r2SCAN gives monoclinic C1 N1 V3 (C2/m, no. 12) a unit cell volume (Z = 8) of 397.2 Å³ and a volume per atom of 9.930 Å³. PBEsol predicts that hexagonal lanthanum yttrium oxide (P-6m2, no. 187) has a unit cell volume of 101.3 Å³, a number of atoms in the cell of 5 and a volume per atom of 20.27 Å³.